Calculated properties

andalusite (Al2SiO5), under 4 GPa | G0W0+BSE | reflectance at 589 nm: 5.965 % | real refractive index (589 nm): 1.646 | real refractive index (193 nm): 1.817 | imaginary part of the refractive index at 193 nm: 0.000; vs experiment: Al2SiO5 (andalusite, Pnnm) at ambient pressure: refractive index 1.63 (at 589 nm, single value listed)
PdZrF6 in R-3, at 1.5 GPa | DFT-PBEsol | reflectance at 589 nm: 4.051 % | real refractive index (589 nm): 1.504 | imaginary part of the refractive index at 589 nm: 0.010 | real refractive index (193 nm): 1.519 | imaginary part of the refractive index at 193 nm: 0.150
InSbP2O8 in C2/m | DFT-PBEsol | reflectance at 589 nm: 15.37 % | real refractive index (589 nm): 2.254 | imaginary part of the refractive index at 589 nm: 0.254 | real refractive index (193 nm): 1.621 | imaginary part of the refractive index at 193 nm: 0.855